β-Si3N4, vacancy–B complex (V_N–B_Si)
functional: HSE06
remark: B_Si–v_N(-4) can rearrange into a lower defect; the host may rearrange around B_Si–v_N(-4); B_Si–v_N(-4) may not be converged
Eb for (B_Si-V_N)′′′′ from B_Si′ + V_N′′′ (energy cost of separating the pair): -1.71 eV